Simulation summary

crystal & symmetry & functional & total moment μ_tot [μB per formula unit] \\
\hline
Rb2SnO2 & P-1 & r2SCAN+rVV10 & 0.00 \\
W2Ni8Pt & C2/m & DFT (r2SCAN) & 0.00 \\